First-principles data

[PET-OMat-S (machine-learned potential)] trigonal magnesium copper arsenide MgCuAs (space group P3m1, trigonal): cell volume V = 112.8 Å³, number of atoms in the cell = 6
[r²SCAN] Mg2La8In (space group C2/m): cell volume V (Z = 2) = 755.7 Å³
[r²SCAN] orthorhombic AgCu2 intermetallic (space group Cmcm, orthorhombic): cell volume V = 161.8 Å³, number of formula units Z = 4
[r2SCAN+rVV10] Sr5Ge2Te2 (space group Cmce): cell volume V = 1175 Å³, number of formula units Z = 4, volume per atom = 32.64 Å³
[SevenNet-0 (machine-learned potential)] CdPb4S4Se (space group R3m): cell volume V (hexagonal axes) = 789.6 Å³, number of atoms in the cell = 30
[GGA-PBEsol] cubic germanium diarsenide (space group Pa-3, cubic): cell volume V = 245.3 Å³, number of formula units Z = 4, volume per atom = 20.44 Å³
[GGA-PBE] trigonal lanthanum lutetium oxide (space group P3m1, trigonal): cell volume V = 73.57 Å³, number of formula units Z = 1
[r2SCAN+rVV10] tetragonal thallium silver cadmium telluride TlAgCdTe2 (space group I-4m2, tetragonal): cell volume V (10 atoms) = 296.4 Å³, volume per atom = 29.64 Å³